Computed values

compound & symmetry & functional & bulk modulus [GPa] \\
\hline
Cs₂ZrTe₃ & Cmcm & r2SCAN+rVV10 & 17 \\
Rh₂In₃ & P3̄m1 & HISS & 137 \\
CrPd₈ & I4/mmm & DFT-r2SCAN & 178 \\
Sm₃AlO₆ & Cmc2₁ & DFT-r2SCAN & 146 \\
Co₂MoGa & P4/mmm & DFT-r2SCAN & 173 \\
Ru₅PdGa₆ & Immm & DFT-r2SCAN & 216 \\
Ba₂BiH & P4/nmm & DFT-r2SCAN & 30 \\
La₆YIn₂ & C2/m & DFT-r2SCAN & 34 \\